Calculations on Ba$_{3}$CdTa$_{2}$O$_{9}$ (barium cadmium tantalate) in P$\bar{3}$m1 with DFT-r2SCAN yield a bulk/shear modulus ratio of 1.98, a v$_{l}$ of 5.59 km s⁻¹, a transverse sound velocity of 3.07 km s⁻¹, a mean sound velocity v$_{m}$ of 3.42 km s⁻¹, a Debye characteristic temperature of 417 K and a theoretical minimum κ$_{L}$ of 1.1 W m⁻¹ K⁻¹.
Calculations on Ni$_{3}$Cu in P$\bar{6}$m2 with DFT-r2SCAN (remark: metallic, and in good metals electrons carry most of the heat) yield a bulk/shear modulus ratio of 2.49, a v$_{l}$ of 5.73 km s⁻¹, a transverse sound velocity of 2.93 km s⁻¹, a mean sound velocity v$_{m}$ of 3.29 km s⁻¹, a Debye characteristic temperature of 443 K and a theoretical minimum κ$_{L}$ of 1.3 W m⁻¹ K⁻¹.
With DFT-r2SCAN, we obtain for Eu$_{3}$Cu$_{2}$Zn$_{2}$P$_{4}$ in P$\bar{3}$m1 (remark: metallic, and in good metals electrons carry most of the heat) a bulk/shear modulus ratio of 1.47, a v$_{l}$ of 4.73 km s⁻¹, a transverse sound velocity of 2.82 km s⁻¹, a mean sound velocity v$_{m}$ of 3.12 km s⁻¹, a Debye characteristic temperature of 345 K and a theoretical minimum κ$_{L}$ of 0.80 W m⁻¹ K⁻¹.
With r2SCAN+rVV10, we obtain for ordered Ga$_{0.5}$Al$_{0.5}$Bi in I$\bar{4}$2d (remark: metallic, and in good metals electrons carry most of the heat) a bulk/shear modulus ratio of 1.79, a v$_{l}$ of 3.43 km s⁻¹, a transverse sound velocity of 1.94 km s⁻¹, a mean sound velocity v$_{m}$ of 2.16 km s⁻¹, a Debye characteristic temperature of 203 K and a theoretical minimum κ$_{L}$ of 0.41 W m⁻¹ K⁻¹.
Calculations on C$_{6}$H$_{10}$Ag$_{2}$I$_{2}$N$_{2}$S$_{2}$ in P$\bar{1}$ with r2SCAN+rVV10 yield a bulk/shear modulus ratio of 2.28, a v$_{l}$ of 2.67 km s⁻¹, a transverse sound velocity of 1.40 km s⁻¹, a mean sound velocity v$_{m}$ of 1.57 km s⁻¹, a Debye characteristic temperature of 197 K and a theoretical minimum κ$_{L}$ of 0.54 W m⁻¹ K⁻¹.
With DFT-r2SCAN, we obtain for LaZrNi$_{2}$As$_{2}$ in P$\bar{3}$m1 (remark: metallic, and in good metals electrons carry most of the heat) a bulk/shear modulus ratio of 2.15, a v$_{l}$ of 5.26 km s⁻¹, a transverse sound velocity of 2.82 km s⁻¹, a mean sound velocity v$_{m}$ of 3.15 km s⁻¹, a Debye characteristic temperature of 356 K and a theoretical minimum κ$_{L}$ of 0.88 W m⁻¹ K⁻¹.
With DFT-r2SCAN, we obtain for Y$_{5}$InAl$_{2}$ in I4/mcm (remark: metallic, and in good metals electrons carry most of the heat) a bulk/shear modulus ratio of 1.56, a v$_{l}$ of 4.79 km s⁻¹, a transverse sound velocity of 2.82 km s⁻¹, a mean sound velocity v$_{m}$ of 3.12 km s⁻¹, a Debye characteristic temperature of 306 K and a theoretical minimum κ$_{L}$ of 0.63 W m⁻¹ K⁻¹.
Calculations on C$_{12}$H$_{12}$CuN$_{2}$O$_{6}$ in Cc with r2SCAN+rVV10 yield a bulk/shear modulus ratio of 3.12, a v$_{l}$ of 5.02 km s⁻¹, a transverse sound velocity of 2.38 km s⁻¹, a mean sound velocity v$_{m}$ of 2.67 km s⁻¹, a Debye characteristic temperature of 373 K and a theoretical minimum κ$_{L}$ of 1.2 W m⁻¹ K⁻¹.